Computed values

trigonal In<sub>2</sub>AlSbAs<sub>2</sub> (P3m1) by PET-OMat-S+D3(BJ) (machine-learned potential) → unit cell volume (6 atoms) 171.0 Å³
hexagonal Cd<sub>3</sub>S<sub>2</sub>Te (P6<sub>3</sub>mc) by Stillinger-Weber (force field) → volume of the unit cell (12 atoms) 331.1 Å³
trigonal BaLaPd<sub>2</sub>P<sub>2</sub> (P-3m1) by HSE06 → volume of the conventional unit cell 135.5 Å³, number of formula units Z 1, volume per atom 22.59 Å³
NiCrTe2 (P21/c) by r²SCAN+rVV10 → cell volume 354.9 Å³, number of atoms in the cell 16